Simulation summary

Within r2SCAN meta-GGA, a chemically disordered alloy of Y$_{2.167}$Dy$_{0.833}$Co$_2$Ge$_4$ (C2/m) is found to have a heat of formation of -0.73 eV/atom.
Sr5Bi2O2 (P4/mmm) was studied in GW (G0W0 from r2SCAN), where its calculated VBM–CBM gap equals 1.71 eV.
Within r2SCAN+rVV10, a chemically disordered alloy of Cd$_{0.75}$Mn$_{0.25}$Se (P6$_3$mc) is found to have a density of 5.35 g cm⁻³ and a volume in excess of the Vegard's law prediction of 0.1 %.
The (010) face of Dy$_3$InS$_6$ (Pnnm) (half a layer of In termination above S, from the bulk band edges) was studied in HSE06 hybrid DFT (remark: 4f levels left out), where its VBM depth below vacuum equals 6.70 eV.
Within r2SCAN meta-GGA, Hf$_3$C$_2$N (P-3m1) is found to have an Eliashberg coupling constant λ of 0.29, a relative contribution of the three lowest phonon branches to λ of 13 %, a superconducting transition temperature of 0.00 K, a T$_c$^aniso of 0.00 K, a Sommerfeld constant γ including the electron-phonon factor (1 + λ) of 2.6 mJ/(K² mol of formula units) and a density of states at the Fermi level for both spins of 0.15 per eV per atom.
Sc$_2$NbN$_3$ (I4/mmm) was studied in LAK, where its calculated VBM–CBM gap equals 0.00 eV.
Within r2SCAN meta-GGA, Ba2Pt6InSi (C2/m) is found to have a volume-specific absorption cross-section σ$_{abs}$/V of a small sphere in H₂O (400–700 nm) of 15 μm²/μm³ and a volume-specific absorption cross-section σ$_{abs}$/V of a small sphere in H₂O (700–1350 nm) of 5.9 μm²/μm³.
Rh$_2$HfAl (I4/mmm) was studied in r2SCAN meta-GGA, where its average Bader volume of Rh equals 20.7 Å^3, its average Bader volume of Hf equals 12.1 Å^3 and its average Bader volume of Al equals 7.8 Å^3.
MgHfZnIn (Pmmm) was studied in r2SCAN meta-GGA, where its ω$_p$ equals 4.66 eV, its rms electron group velocity at E$_F$ equals 7.10 ×10⁵ m/s, its ρ·λ equals 17.2 ×10⁻¹⁶ Ω m², its ω$_p$,min equals 4.50 eV, its ω$_p$,max equals 4.82 eV and its ρ × λ (best axis) equals 16.3 ×10⁻¹⁶ Ω m².
Within EAM (force field), Ti$_4$FePd$_3$ (P4/mmm) is found to have a second-order elastic constant C$_{44}$ of 63.50 GPa, an isotropic Poisson ratio (VRH) of 0.371, a speed of sound (longitudinal, polycrystalline) of 4.815 km s⁻¹, a polycrystalline shear wave velocity of 2.178 km s⁻¹ and a θ$_D$ from the mean sound velocity of 290.0 K.
Within HSE06 hybrid DFT, MgCdCu4P4 (C2/m) is found to have a density of states within about 0.2 eV of the Fermi energy of 0.348 states/eV per atom.
Cu$_4$Cl$_2$IBr (I-4) was studied in GFN1-xTB (tight binding), where its second-order elastic constant C$_{13}$ equals 50.24 GPa, its second-order elastic constant C$_{33}$ equals 67.68 GPa, its second-order elastic constant C$_{44}$ equals 20.57 GPa, its isotropic Poisson ratio (VRH) equals 0.384, its speed of sound (longitudinal, polycrystalline) equals 3.976 km s⁻¹ and its polycrystalline shear wave velocity equals 1.724 km s⁻¹.
InAlSeS$_2$ (Cmc2$_1$) was studied in r2SCAN+rVV10, where its single-crystal elastic constant C11 equals 105 GPa, its single-crystal elastic constant C12 equals 18.9 GPa, its single-crystal elastic constant C13 equals 31.0 GPa, its single-crystal elastic constant C22 equals 37.7 GPa, its single-crystal elastic constant C23 equals 13.5 GPa and its single-crystal elastic constant C33 equals 124 GPa.
The (110) face of CaCu$_2$GaF$_8$ (C2/m) (Cu termination above F) was studied in r2SCAN meta-GGA, where its surface energy equals 0.50 J/m2.
The (11-23) face of ScRh$_3$Si$_7$ (R-3c) (Si termination above 2 Si) was studied in r2SCAN meta-GGA, where its work function equals 4.80 eV.
Within r2SCAN meta-GGA, HfO$_2$ (Pbca) (at 600 K) is found to have a frequency at which the normalised accumulated lattice thermal conductivity reaches 50% of 77 cm^-1 and a frequency at which the normalised accumulated lattice thermal conductivity reaches 90% of 364 cm^-1.
Co$_3$InB (Pm-3m) was studied in r2SCAN meta-GGA, where its optical dielectric constant (real part, 633 nm) equals -2.3 and its dielectric loss factor ε″ at 633 nm wavelength equals 17.
Within HSE06 hybrid DFT, LaInO (P4/nmm) is found to have a calculated VBM–CBM gap of 0.00 eV.
RhBiAs (P2$_1$/c) was studied in r2SCAN meta-GGA, where its V/N equals 21.0 Å³ per atom.
Pt$_2$Cu$_3$ (I4/mmm) was studied in HSEsol, where its density of states within about 0.2 eV of the Fermi energy equals 0.289 states/eV per atom, its G$_H$ equals 52.41 GPa, its Hill-averaged Young's modulus equals 144.4 GPa, its second-order elastic constant C$_{11}$ equals 302.7 GPa, its second-order elastic constant C$_{12}$ equals 143.8 GPa and its second-order elastic constant C$_{13}$ equals 192.6 GPa.
As measured, AgInTe2 (I-42d) has a thermal conductivity of 0.015 W/(cm K) (chalcopyrite). chalcopyrite AgInTe$_2$ (at 300 K) was studied in r2SCAN+rVV10, where its phonon thermal conductivity (κ$_{ph}$) equals 1.6 W/(m K), its isotopically pure lattice thermal conductivity equals 1.6 W/(m K), its phonon thermal conductivity κ$_{ph}$ in grains of size 100 nm equals 0.90 W/(m K), its phonon thermal diffusivity equals 1.3 mm²/s, its isochoric heat capacity per unit volume equals 1.21 MJ/(m³ K) and its anharmonic phonon linewidth as a percentage of phonon frequency (weighted by heat capacity) equals 5.0.
Within r2SCAN meta-GGA, Nb$_5$Ni$_4$P$_4$ (I4/m) is found to have a volume-specific absorption cross-section σ$_{abs}$/V of a small sphere in H₂O (400–700 nm) of 12 μm²/μm³ and a volume-specific absorption cross-section σ$_{abs}$/V of a small sphere in H₂O (700–1350 nm) of 4.3 μm²/μm³.
Within r2SCAN+rVV10, Rb$_3$AgSe$_2$ (R-3c) is found to have a density of states effective mass for electrons of 0.39 mₑ, a N$_c$ at 300 K of 6e+18 cm^-3, a CB1–CB2 separation of 1.22 eV, an effective hole mass of 16 mₑ, a density of states effective mass of holes of 19 mₑ and a valence band effective density of states N$_v$ at 300 K of 2.1e+21 cm^-3.
Bi2Te7Cl8 (P-1) was studied in r2SCAN+rVV10, where its electron effective mass m* equals 1.10 mₑ.